ordered Zr2Al0.5In0.5 (space group Amm2) by MACE-MPA-0 (machine-learned potential) -> volume of the conventional unit cell (12 atoms) 257.0 Å³, volume per atom 21.41 Å³
Al3Ni5Zn2 (space group P4/mmm) by LDA -> volume of the conventional unit cell (10 atoms) 112.1 Å³